According to r²SCAN, the 3R-calcium disilicide (10-14) surface (terminated by Si over Ca) has a directionally averaged tensile surface stress of 1.0 N/m.

According to r²SCAN, the Ba₄SrCa₈ (11-20) surface in R-3m (terminated by Ba₄SrCa₈ over Ba₄SrCa₈) has a directionally averaged tensile surface stress of 0.0 N/m.

At the r²SCAN level, the trivanadium tetrasulfide (0001) surface in P6₃/m (terminated by V₃S₄ over V₃S₄) shows a directionally averaged tensile surface stress of -0.2 N/m.

At the r²SCAN+rVV10 level, the Tl₂Sn₂S₃ (1 1 0) surface in C2/c (terminated by Tl over S) shows a directionally averaged tensile surface stress of 0.1 N/m.

According to r²SCAN, the (110) surface of LaPt in Cmcm (ending in La over Pt) has a directionally averaged tensile surface stress of 1.3 N/m.

At the r²SCAN level, the Sr₂CoAuN (1 1 0) surface in P4/mmm (terminated by half a plane of Sr over CoAuN) shows a directionally averaged tensile surface stress of 0.8 N/m.

At the r²SCAN level, the Ca₃Ga₂P₄ (1 1 0) surface in C2/c (terminated by Ca over P) shows a directionally averaged tensile surface stress of 0.5 N/m.

According to r²SCAN, the CoRhAs (2 1 0) surface in Pnma (terminated by As over Rh) has a directionally averaged tensile surface stress of 2.2 N/m.

At the r²SCAN level, the pyrochlore Lu₂Ru₂O₇ (1 1 0) surface (terminated by half a plane of O over half a plane of LuRu, half a plane of O and LuRuO₃) shows a directionally averaged tensile surface stress of 1.4 N/m.

According to r²SCAN, the D022 niobium trialuminide (1 0 1) surface (terminated by half a plane of Al over Al and Nb) has a directionally averaged tensile surface stress of 1.7 N/m.

At the r²SCAN level, the hcp hafnium (10-10) surface in P6₃/mmc (terminated by Hf over Hf) shows a directionally averaged tensile surface stress of 1.8 N/m.

According to r²SCAN, the Mg₃Ag₄ (1 0 1) surface in I4/mmm (terminated by Ag over Ag and Mg) has a directionally averaged tensile surface stress of 1.2 N/m.

At the r²SCAN level, the (101) surface of Sr2Pt2Cd in Immm (ending in half a plane of Cd over Sr) shows a directionally averaged tensile surface stress of 1.4 N/m.

According to r²SCAN, the tantalum dihydride (1 1 0) surface in Fm-3m (terminated by TaH₂ over TaH₂) has a directionally averaged tensile surface stress of 0.4 N/m.

According to r²SCAN, the YbPdGa (0 0 1) surface in Pnma (terminated by Yb over Pd) has a directionally averaged tensile surface stress of 1.1 N/m.

According to r²SCAN, the C11b Hf₂Cu (1 0 1) surface (terminated by half a plane of Cu over Hf) has a directionally averaged tensile surface stress of 1.7 N/m.